Calculated properties

Calculations on CsScO2 in I-42d with r2SCAN + SOC yield a SOC-corrected r2SCAN band gap of 4.48 eV.

Calculations on VCo3Ga2 in P4/mmm with DFT (LDA) yield a DOS near E_F (about ±0.2 eV) of 0.728 states/eV per atom.

With r2SCAN+rVV10, we obtain for SrPtSb in I41md a ρλ figure of merit along the worst transport axis of 30.2 ×10⁻¹⁶ Ω m².

Calculations on Na6(SO4)2ClF in Fm-3m with DFT (r2SCAN) yield a F 2p electron count per atom (filled states) of 5.8 and an occupied F 2p band center relative to the valence band maximum of -1.78 eV.

With r2SCAN+rVV10 and r2SCAN, we obtain for CaAg2SnS4 in I-42m an average LO phonon energy of 35 meV.

Calculations on SrNiAuP in P4/nmm with DFT (r2SCAN) yield a real relative permittivity (n² − k²) at 633 nm of -4.4 and an imaginary dielectric function ε_2(633 nm) of 8.3.

With PET-OMat-S+D3(BJ) (machine-learned potential), we obtain for ordered Mg0.4Hg0.2Zn0.4Se in R3m (+3% [11-20] uniaxial strain, lateral dimensions fixed) a lowest zone-centre optic mode frequency (negative when imaginary) of 21.31 cm⁻¹.

With HSE06+D3(BJ), we obtain for GaAlNP (11-20) in P3m1 (5.2 Å thick film) a surface IP of 5.94 eV.

Calculations on SrScAg2 in P4/mmm with DFT (r2SCAN) yield a shear modulus of 20.7 GPa, a Young's modulus (Y) of 54.7 GPa, a ν of 0.32, a crystal density of 5.97 g/cm3, a modulus of hydrostatic compression of 51.2 GPa and a universal anisotropic index of 0.33.

With HSE06 + SOC, we obtain for hole-type charge carriers in CuP2 in P21/c a thermopower at 300 K for a doping level of 1e+18 cm⁻³ of 580 μV/K, a thermopower at 300 K for a doping level of 1e+19 cm⁻³ of 383 μV/K, a thermopower at 300 K for a doping level of 1e+20 cm⁻³ of 197 μV/K and a thermopower at 300 K for a doping level of 1e+21 cm⁻³ of 65 μV/K.

Calculations on CB electrons in double perovskite Ba2ScNbO6 with HSE06 + SOC yield a thermopower at 300 K for a doping level of 1e+18 cm⁻³ of -614 μV/K, a thermopower at 300 K for a doping level of 1e+19 cm⁻³ of -417 μV/K, a thermopower at 300 K for a doping level of 1e+20 cm⁻³ of -231 μV/K and a thermopower at 300 K for a doping level of 1e+21 cm⁻³ of -84 μV/K.

Calculations on ordered Ge0.4375Si0.5625 in Pm with HSE06 + SOC yield an intrinsic carrier concentration n_i at T = 600 K of 4.1e+15 cm^-3 and an intrinsic carrier concentration n_i at T = 900 K of 1.9e+17 cm^-3.

With DFT (r2SCAN), we obtain for La2Si3O9 (11-2) in C2/m (top layer O, then O and 2 O) a calculated E_g(surface) of 4.64 eV.

With r2SCAN+rVV10, we obtain for glassy Ge33Te14Se53 (remark: a learned potential made the glass) a volumetric mass density of 4.50 g/cm3.

With HSE06 + SOC, we obtain for CB electrons in Mg2ScSbO6 in R3 a max. power factor/τ (T = 300 K) of 6.2 ×10¹⁰ W/(m K² s), a max. power factor/τ (T = 600 K) of 16 ×10¹⁰ W/(m K² s) and a max. power factor/τ (T = 900 K) of 26 ×10¹⁰ W/(m K² s).

Calculations on Fe7Co in Pmmm with DFT (r2SCAN) yield a Bader partial charge averaged over Fe sites of 0.04 e and a Bader partial charge averaged over Co sites of -0.27 e.